Computed values

Within r²SCAN+rVV10, a neutral O vacancy in Ta2W2O11 (R-3m) (site 6c at 0 0 0.32, O-rich) is found to have a ΔE_f of 5.1 eV. The neutral nickel vacancy in NiPt3Si4 (P2_1/m) (Ni-rich) was studied in r²SCAN, where its ΔE_f equals 1.5 eV. Within SevenNet-l3i5 (machine-learned potential), a neutral bismuth antisite on the gold site in AuSnBi (F-43m) (24-atom cell, from the pure elements) is found to have a ΔE_f of 0.7 eV. The neutral zinc vacancy (site 1 of 3) in Mg3CdZn3O7 (Cm) (28-atom cell, from the pure elements) was studied in PBEsol, where its ΔE_f equals 6.0 eV. Within vdW-DF3-opt2, a neutral native carbon interstitial in ordered Ge3.5Si2.5C (R3m) (42-atom cell, from the pure elements) (remark: doubtful: it includes the strain energy of another functional's geometry) is found to have a ΔE_f of 2.0 eV. Within HSE06+D3, the neutral selenium vacancy in HfOsWSe6 (P1) (Se-rich) is found to have a ΔE_f of 3.2 eV. A neutral potassium antisite on the rubidium site in Rb2KNbO4 (I-42m) (40-atom cell, from the pure elements) was studied in r²SCAN+D3(BJ), where its ΔE_f equals -0.1 eV. Within HSE06, a neutral Mg vacancy in MgIrRhAl (F-43m) (32-atom cell, from the pure elements) (remark: doubtful: it includes the strain energy of another functional's geometry) is found to have a ΔE_f of 3.4 eV. Within PET-MAD-S 1.6 (machine-learned potential), a neutral tungsten antisite on the tantalum site in TaWSSe3 (P-3m1) (36-atom cell, from the pure elements) (remark: doubtful: it includes the strain energy of another functional's geometry) is found to have a ΔE_f of 0.6 eV. Within PBEsol, a neutral scandium antisite on the hafnium site in Sc3HfSn2C2 (P3m1) (32-atom cell, from the pure elements) is found to have a ΔE_f of 0.3 eV. Within HSE06, a neutral platinum antisite on the magnesium site (next to 7 Pt and 1 Rh) in Mg3RhPt2 (P-3m1) (48-atom cell, from the pure elements) (remark: doubtful: it includes the strain energy of another functional's geometry) is found to have a ΔE_f of 2.0 eV. The neutral oxygen vacancy in copper(II) arsenate (P-1) (O-rich) was studied in r²SCAN, where its ΔE_f equals 2.0 eV. The neutral cadmium vacancy (site 6 of 6) in ordered CdS0.5Se0.5 (Pmm2) (32-atom cell, from the pure elements) was studied in r²SCAN, where its ΔE_f equals 3.9 eV. A neutral niobium antisite on the hafnium site (next to 2 C and 4 N) in Hf2Nb2CN3 (P4/mmm) (32-atom cell, from the pure elements) was studied in r²SCAN, where its ΔE_f equals 1.2 eV. Within r²SCAN+D3(BJ), a neutral zirconium antisite on the rhodium site (site 4 of 5) in ScZr3Rh12 (P4/mmm) (32-atom cell, from the pure elements) is found to have a ΔE_f of -0.3 eV. Within r²SCAN+rVV10, the neutral cesium vacancy in Cs3BP2 (C2/c) (site 4e at 0 0.16 0.25, Cs-rich) is found to have a ΔE_f of 2.4 eV. Within PET-OMat-S (machine-learned potential), the neutral hafnium vacancy in SnHf2MoS8 (C2/m) (24-atom cell, from the pure elements) is found to have a ΔE_f of 6.7 eV. The neutral tellurium vacancy (next to 4 Ag and 2 Bi) in Ag3BiTe4 (C2/m) (24-atom cell, from the pure elements) was studied in PBEsol, where its ΔE_f equals 1.1 eV. A neutral Nb-on-Ru antisite (next to 1 Nb, 3 Ta and 4 Ti) in Ti3Ta2NbRu6 (P-3m1) (36-atom cell, from the pure elements) was studied in rev-vdW-DF2 (remark: doubtful: it includes the strain energy of another functional's geometry), where its ΔE_f equals 0.0 eV. Within r²SCAN+D3(BJ), a neutral Si vacancy (site 3 of 11) in Ge4Si11C (Pm) (32-atom cell, from the pure elements) (remark: doubtful: it includes the strain energy of another functional's geometry) is found to have a ΔE_f of 3.1 eV. Within r²SCAN, a neutral Te vacancy in MgGeTeO6 (P-31c) (Te-rich) is found to have a ΔE_f of 11.1 eV. Within HSE06, a neutral P-on-Al antisite (site 4 of 4) in In2Al4P5Sb (Cm) (36-atom cell, from the pure elements) (remark: doubtful: it includes the strain energy of another functional's geometry) is found to have a ΔE_f of 3.3 eV. A neutral Cu vacancy in chalcopyrite CuGaTe2 (I-42d) (Cu-rich) was studied in r²SCAN, where its ΔE_f equals 0.2 eV. Within HSE06, the neutral carbon vacancy (next to 6 Ti) in HfTi4C2N3 (R3m) (40-atom cell, from the pure elements) (remark: doubtful: it includes the strain energy of another functional's geometry) is found to have a ΔE_f of 1.2 eV.